First-principles data

C₂H₁₂Br₄HgN₆ (space group C2/c, no. 15) by r²SCAN+rVV10 => electron effective mass at 8° from [10−1] 0.99 mₑ, electron m* (∥ b) 1.0 mₑ, electron mass in a direction 21° away from the perpendicular to the b–c plane 1.1 mₑ
Mg₄MnS₅ (magnesium manganese sulfide) (space group C2/m, no. 12) by r2SCAN meta-GGA => effective mass of electrons at an angle of 2° to the crystallographic a axis 2.3 mₑ, electron m* (∥ b) 3.0 mₑ, electron effective mass along a direction 2° from the reciprocal axis c* 31 mₑ
LiAcO(TeO3) (space group P21/m) by r2SCAN meta-GGA => electron m* (∥ b) 2.9 mₑ, electron effective mass at 4° from [101] 4.3 mₑ, electron effective mass at 10° from [10−1] 6.2 mₑ
C₈H₆ClNO₂ (space group P2₁2₁2₁, no. 19) by r²SCAN+rVV10 => electron effective mass along a 3.0 mₑ, electron m* (∥ b) 24 mₑ, electron mass parallel to the c-axis 46 mₑ
Rb₃TlPu₂Se₆ (rubidium thallium plutonium selenide) (space group C2/m, no. 12) by r²SCAN+rVV10 => electron effective mass along a 5.4 mₑ, electron m* (∥ b) 18 mₑ
Rb₃Sm₂ErS₆ (rubidium samarium erbium sulfide) (space group C2/m, no. 12) by r²SCAN+rVV10 => electron m* (∥ b) 0.49 mₑ, electron effective mass along a 0.50 mₑ, electron effective mass perpendicular to the ab plane 0.69 mₑ
Li3USn2Se6 (space group C2/m) by r2SCAN meta-GGA => effective mass of electrons at an angle of 4° to the crystallographic a axis 3.7 mₑ, electron m* (∥ b) 13 mₑ, electron effective mass along a direction 4° from the reciprocal axis c* 15 mₑ
RbIrIO6 (space group P312) by r2SCAN meta-GGA => effective mass of conduction electrons within the a–b plane 5.0 mₑ
RbAg₂Hg₂F₇ (rubidium silver mercury fluoride) (space group Immm, no. 71) by r2SCAN meta-GGA => electron effective mass along a 0.40 mₑ, electron mass parallel to the c-axis 0.41 mₑ, electron m* (∥ b) 0.46 mₑ
NaBaCe2(CO3)4F (space group P63/mmc) by r²SCAN+U => effective mass of conduction electrons within the a–b plane 37 mₑ
Tl₅BiSe₄ (thallium bismuth selenide) (space group C2/m, no. 12) by r²SCAN+rVV10 => electron mass in a direction 10° away from the perpendicular to the b–c plane 0.18 mₑ, electron m* (∥ b) 0.24 mₑ, me* at 10° from c 0.41 mₑ
Zn2MnWO6 (space group R3) by r²SCAN+U => effective mass of conduction electrons within the a–b plane 1.3 mₑ
Tc2O7 (space group Pbca) by r²SCAN+rVV10 => electron m* (∥ b) 3.6 mₑ, electron mass parallel to the c-axis 5.5 mₑ, electron effective mass along a 6.9 mₑ
InGaTe₃ (indium gallium telluride) (space group P2₁/c, no. 14) by r²SCAN+rVV10 => effective mass of electrons at an angle of 12° to the crystallographic a axis 0.39 mₑ, electron effective mass along a direction 12° from the reciprocal axis c* 0.64 mₑ, electron m* (∥ b) 0.77 mₑ
SrRhAtO₆ (space group P312, no. 149) by r2SCAN meta-GGA => effective mass of conduction electrons within the a–b plane 4.0 mₑ, electron mass parallel to the c-axis 1.3 mₑ
C₁₄H₈Br₂ (space group P2₁, no. 4) by r²SCAN+rVV10 => electron m* (∥ b) 2.7 mₑ, electron effective mass along a 7.9 mₑ
Sr₂La₂MgTi₃O₁₂ (space group P2₁/c, no. 14) by r2SCAN meta-GGA => electron mass parallel to the c-axis 0.48 mₑ, electron m* (∥ b) 0.52 mₑ
sodium acid fluoride (NaHF₂) (space group Pnnm, no. 58) by r2SCAN meta-GGA => electron effective mass along a 0.59 mₑ, electron m* (∥ b) 0.60 mₑ, electron mass parallel to the c-axis 0.61 mₑ
Fe₂OBr₂ (space group Fddd, no. 70) by r²SCAN+U => electron mass parallel to the c-axis 1.1 mₑ, electron effective mass along a 1.9 mₑ, electron m* (∥ b) 2.5 mₑ
Fr₂RbEuCl₆ (francium rubidium europium chloride) (space group R-3m, no. 166) by r²SCAN+rVV10 => effective mass of conduction electrons within the a–b plane 23 mₑ, electron mass parallel to the c-axis 16 mₑ
NaAg2SbCl8 (space group P-1) by r²SCAN+rVV10 => electron effective mass at 12° from [1−10] 1.2 mₑ, electron effective mass at 3° from [11−1] 4.8 mₑ, electron effective mass at 5° from [111] 5.2 mₑ
Cs₂Pt₃USe₆ (cesium platinum uranium selenide) (space group Fmmm, no. 69) by r²SCAN+rVV10 => electron effective mass along a 1.0 mₑ, electron mass parallel to the c-axis 1.6 mₑ, electron m* (∥ b) 19 mₑ
Na₃LuBr₆ (sodium lutetium bromide) (space group P-31c, no. 163) by r²SCAN+rVV10 => effective mass of conduction electrons within the a–b plane 3.5 mₑ, electron mass parallel to the c-axis 3.9 mₑ
C₉H₁₁O₃N (space group P1, no. 1) by r²SCAN+rVV10 => electron mass in a direction 30° away from the perpendicular to the b–c plane 1.8 mₑ, electron effective mass at 3° from [11−1] 2.3 mₑ, electron effective mass at 11° from [111] 11 mₑ
C₄N₅S₃ (space group P-1, no. 2) by r²SCAN+rVV10 => effective mass of electrons at an angle of 5° to the crystallographic a axis 2.9 mₑ, effective electron mass along a direction 9° from [010] 6.5 mₑ, electron effective mass perpendicular to the ab plane 38 mₑ
ordered BaBr₀.₅Cl₁.₅ (space group P-4m2, no. 115) by r²SCAN+rVV10 => effective mass of conduction electrons within the a–b plane 0.95 mₑ, electron mass parallel to the c-axis 0.98 mₑ
silver chromium diselenide (AgCrSe₂) (space group R3m, no. 160) by r2SCAN meta-GGA => effective mass of conduction electrons within the a–b plane 0.30 mₑ, electron mass parallel to the c-axis 0.35 mₑ
AlSO₂Cl₃ (space group P-1, no. 2) by r²SCAN+rVV10 => electron effective mass at 9° from [101] 3.3 mₑ, electron effective mass at 12° from the normal to the ac plane 10 mₑ
MnSiS4 (space group C2/m) by r²SCAN+rVV10 => electron m* (∥ b) 0.44 mₑ, electron effective mass at 18° from [10−1] 0.73 mₑ, electron effective mass at 27° from [101] 2.3 mₑ
C₂₂H₂₄N₂O₆S (space group P1, no. 1) by r²SCAN+rVV10 => electron effective mass at 3° from [011] 15 mₑ
Ba2EuRuO6 (space group C2/m) by r2SCAN meta-GGA => electron m* (∥ b) 3.9 mₑ, me* at 7° from c 4.3 mₑ, electron mass in a direction 7° away from the perpendicular to the b–c plane 7.5 mₑ
NiVAsO6 (space group P-31c) by r²SCAN+U => effective mass of conduction electrons within the a–b plane 0.84 mₑ, electron mass parallel to the c-axis 6.1 mₑ